formula  symmetry  functional  remark  result
Cs₂Pb₂ClF₅  P4mm, no. 99  DFT (r2SCAN)  -  net moment per formula unit 0.00 μB
V₂OF₄  C2/c, no. 15  DFT-PBEsol  other calculations of this phase find no net moment  total spin moment per formula unit 4.00 μB